Calculations on ordered Y2Co2In0.5Ga0.5 in C2 with LDA yield a magnetic moment per atom of 0.05 Bohr magnetons per atom.

Calculations on TiSi2 in P3_212 with optB88-vdW yield a density of electronic states g(E) within roughly 0.4 eV on either side of the Fermi level of 0.429 states/eV per atom.

With r2SCAN, we obtain for MgRh6Ir in Fm-3m an ε2 at 0.5 eV excluding the intraband (Drude) term of 189, an ε2 at 0.75 eV excluding the intraband (Drude) term of 97, an ε2 at 1 eV excluding the intraband (Drude) term of 61, an ε2 at 1.25 eV excluding the intraband (Drude) term of 53, an ε2 at 1.5 eV excluding the intraband (Drude) term of 41 and an ε2 at 2 eV excluding the intraband (Drude) term of 23.

Calculations on Ga9As8N in P31m with HSE06 yield a calculated E_gap with SO coupling of 0.24 eV.

With r2SCAN, we obtain for Ba2HfSnO6 in Fm-3m an rms atomic displacement of barium per Cartesian direction at 298 K of 0.076 angstrom, an rms atomic displacement of hafnium per Cartesian direction at 298 K of 0.052 angstrom, an rms atomic displacement of tin per Cartesian direction at 298 K of 0.049 angstrom and an rms atomic displacement of oxygen per Cartesian direction at 298 K of 0.086 angstrom.

Calculations on Rb2HfF6 in P-3m1 with r2SCAN+SOC yield a spin-splitting energy ΔE (VB) of 0.00 meV, a spin-splitting parameter α of the valence band of 0.00 eV Å, a conduction band spin-splitting energy of 0.00 meV and a spin-splitting strength α in the conduction band of 0.00 eV Å.

Calculations on N on Te's site in Sr3TeS2 in Immm with r2SCAN+rVV10 with HSE06 band edges yield a number of unpaired electrons (q = +1) of 2, a number of unpaired electrons (q = 0) of 1 and a number of unpaired electrons (q = -1) of 0.00.

With r2SCAN+rVV10, we obtain for RbNdS2(10-14) grown on GaSb(110) an ideal work of separation (W_sep) of 0.43 J/m², a d_min (film–substrate) of 2.37 angstrom and an interface dipole (ID) of -1.10 eV.

With HISS, we obtain for KBa2O6At in R-3 (remark: without LO-TO splitting) a top zone-centre optical mode of 710 1/cm.

Calculations on Fe2CoB2 in Immm with r2SCAN+SOC yield an orbital magnetic moment of cobalt with spins along the b axis of 0.047 μ_B and an orbital moment μL of Co for spins parallel to the a axis of 0.051 μ_B.

With HSE06, we obtain for Ca4ScGaAl2O10 in P2_1/c an average volume per atom of 12.3 Å³/atom.

Calculations on C24H24MnN6O8S2 in P-1 with r2SCAN+rVV10 yield a pressure derivative of the band gap of -158 meV/GPa, a calculated dE_g/d ln V of 3.12 eV, a calculated derivative of the smallest direct gap with respect to ln V of 2.40 eV, a d ln M/d ln V of -0.01 and a bulk modulus −V(∂P/∂V) of 19.8 GPa.

Calculations on ordered PdGe0.5Si0.5 (100) in P2_1 (9.8 Å film) with LDA yield a density of electronic states g(E) within roughly 0.2 eV on either side of the Fermi level of 0.321 states/eV per atom.

Experiment gives LaIn3 (Pm-3m) a Debye temperature of 168.5 K (calorimetric, from lattice specific heat above 20 K). With PBE0, we obtain for LaIn3 in Pm-3m a Debye temperature θD of 236 K.

With r2SCAN+rVV10, we obtain for I4/mcm Ta2Ni(110) on R3m GeTe(11-20) (remark: this method failed a lab check: work of separation) an ideal work of separation (W_sep) of 3.07 J/m².

Calculations on Sn3AsTeSe in P21/m with r2SCAN+rVV10 yield an average volume per atom of 27.7 Å³/atom.

Calculations on Sc5NiCu4 in P4/mmm with r2SCAN yield a closest Sc–Ni contact distance of 2.74 angstrom and a closest Sc–Cu contact distance of 2.79 angstrom.

With HSE06, we obtain for Ga5AlN2Sb4 in P3m1 a lowest zone-center optical phonon frequency (negative if imaginary) of -90.43 1/cm.

Calculations on NiIn6 in P4/mmm with SevenNet-0 (machine-learned potential) yield an E_form of -0.05 eV/atom.

Calculations on Mg2InTaN4 in I-42m with r2SCAN yield an εs of 9.8.

Calculations on Sr6Sn2Ge in P-62m with r2SCAN yield a modulus of elasticity in shear of 19.2 GPa, a Young's modulus E of 47.3 GPa, a Poisson ratio of 0.23, a D_calc of 4.18 g/cc, a bulk modulus −V(∂P/∂V) of 29.6 GPa and a universal anisotropy index (5G_V/GR + KV/KR − 6) of 0.17.

Calculations on CaPd4Zn2 in Fmmm with r2SCAN yield a reflectivity at 450 nm of 53 %, a reflectivity at 550 nm of 59 %, a reflectivity at 633 nm of 59 % and a reflectivity at 650 nm of 59 %.

With r2SCAN, we obtain for ordered Ba0.5Sr0.5Mg in P4/mmm an ε2 at 0.5 eV excluding the intraband (Drude) term of 81, an ε2 at 0.75 eV excluding the intraband (Drude) term of 36, an ε2 at 1 eV excluding the intraband (Drude) term of 14, an ε2 at 1.25 eV excluding the intraband (Drude) term of 9.8, an ε2 at 1.5 eV excluding the intraband (Drude) term of 9.3 and an ε2 at 2 eV excluding the intraband (Drude) term of 12.

Calculations on the point defect As_S in gudmundite (FeSbS) (in the growth that favours it most) with r2SCAN with HSE06 band edges yield a formation energy in the 0 charge state with the Fermi level at the valence band maximum of -0.01 eV and a formation energy in the -1 charge state with the Fermi level at the valence band maximum of 0.59 eV.

With r2SCAN, we obtain for the point defect V_Ni^{0} in LaNi2Al3 in P6/mmm (54-atom cell, from the pure elements) a ΔEf of 1.25 eV.

With r2SCAN, we obtain for MgBeS2 in P4_12_12 an average volume per atom of 18.8 Å³/atom.

Calculations on Y3MgPd2 in P4/mmm with r2SCAN yield a closest Y–Pd contact distance of 2.99 angstrom and a closest Y–Mg contact distance of 3.34 angstrom.

Calculations on the point defect Bi_Ti in NiCr2TiO6 in R3 (1 in 4) with r2SCAN+rVV10 yield a total magnetization of the cell of 15 μ_B and a largest local magnetic moment (spin contribution) of 2.533 μ_B.

Calculations on Bi2Sb4O8Se in P-1 with MACE-MPA-0 (machine-learned potential) yield a K0 of 9 GPa.

Calculations on the point defect Ni_Pd in SrPdPt2O6 in Cmmm (1 in 4) with PBEsol yield a density of electronic states g(E) within roughly 0.4 eV on either side of the Fermi level of 0.231 states/eV per atom.

With r2SCAN, we obtain for La2MgPd2 (110) in P4/mbm (terminated by half a layer of Mg, with La beneath) an average surface stress (fxx + fyy)/2 (positive in tension) of 0.7 N/m.

With r2SCAN, we obtain for Ca3Ga4O9 in Cmm2 (remark: signs depend on the cell's orientation) a r33^el of -0.22 pm/V, a r51^el of 0.04 pm/V, a r13^el of 0.04 pm/V, a r23^el of 0.22 pm/V and a r42^el of 0.22 pm/V.